First-principles data

WC-type ruthenium monoboride by r2SCAN (remark: without LO-TO splitting) → highest Γ-point phonon frequency 542 1/cm
KNaLaTaO5 in P4/nmm by r2SCAN → Fröhlich α (electrons) 4.05, polaronic binding energy of a conduction electron 211 meV, effective mass of the electron polaron 2.7 m_e, hole Fröhlich coupling constant 7.48, mean polar LO phonon energy 50 meV
lithium hydrogen sulfate in P21/c, #14 by r²SCAN+rVV10 and r²SCAN → frequency of the most intense IR-active phonon 2962 1/cm, infrared intensity I_IR of the strongest IR-active phonon 2004 km/mol, total infrared intensity 6274 km/mol, maximum polar-mode LO frequency ω_LO 3068 1/cm
Zr6ON2 in Pnnm, #58 by r2SCAN → superconducting gap parameter Δ 0.69 meV, relative variation of the superconducting energy gap Δ 48 %, London magnetic penetration depth 110 nm, superconducting coherence length 40 nm, Sommerfeld constant γ including the electron-phonon factor (1 + λ) 23 mJ/(K² mol of formula units), electronic density of states N(E_F) for both spin directions 0.67 per eV per atom